## antifluorite Na2S
PET-OMAD-S (machine-learned potential) results
frequency of the lowest Γ-point optical mode (negative values denote imaginary frequencies): 185.7 cm⁻¹
mean coefficient of linear thermal expansion at T = 300 K: 32.64 10⁻⁶/K
mode-averaged Grüneisen parameter at T = 300 K: 1.633
Cp at 300 K: 74.10 J/(mol K)
entropy at 298.15 K: 97.80 J/(mol K)
experiment: heat capacity = 83 J/(mol K), standard entropy = 97.91 J/(mol K)

## RuPtP in F-43m
r2SCAN results
frequency of the lowest Γ-point optical mode (negative values denote imaginary frequencies): 215.1 cm⁻¹
mean coefficient of linear thermal expansion at T = 300 K: 7.936 10⁻⁶/K
mode-averaged Grüneisen parameter at T = 300 K: 2.308
Cp at 300 K: 69.63 J/(mol K)
entropy at 298.15 K: 87.03 J/(mol K)

## CaBi2O6 in P-31m
PBEsol results
frequency of the lowest Γ-point optical mode (negative values denote imaginary frequencies): 72.31 cm⁻¹
mean coefficient of linear thermal expansion at T = 300 K: 8.439 10⁻⁶/K
mode-averaged Grüneisen parameter at T = 300 K: 0.858
Cp at 300 K: 181.98 J/(mol K)
entropy at 298.15 K: 204.03 J/(mol K)

## CaAg2S2 in P-3m1
r2SCAN results
frequency of the lowest Γ-point optical mode (negative values denote imaginary frequencies): 78.56 cm⁻¹
mean coefficient of linear thermal expansion at T = 300 K: 19.42 10⁻⁶/K
linear thermal expansivity normal to the c-axis at 300 K: 17.29 10⁻⁶/K
αc at 300 K: 23.67 10⁻⁶/K
mode-averaged Grüneisen parameter at T = 300 K: 2.026
Cp at 300 K: 122.60 J/(mol K)